formula & symmetry & theory & result \\
\hline
Li6Ba3Fe3Al3As8P & Pmmn & r2SCAN & ΔH$_{f}$ -0.9 eV atom⁻¹ \\
IrTe$_{6}$Ti$_{3}$ & R-3 & r2SCAN & maximum integrated spin magnetization within an atomic sphere 0.56 Bohr magnetons \\